At the DFT (PBEsol) level, rhombohedral LuMgPO (#166) shows a formation energy of -2.0 eV/atom.
At the DFT (r2SCAN) level, trigonal YNiIO6 (#149) shows a formation energy of -1.6 eV/atom.
According to DFT (r2SCAN), tetragonal Ca2Ni4AgP3 (#115) has a formation energy of -0.7 eV/atom.
According to PET-MAD (a learned potential that was trained on r²SCAN), at its own relaxed structure and not DFT's, rock-salt CaO (Fm-3m) has a formation energy of -3.2 eV/atom. Experimentally, it has a formation enthalpy of -635.1 kJ/mol (cubic, 298 K).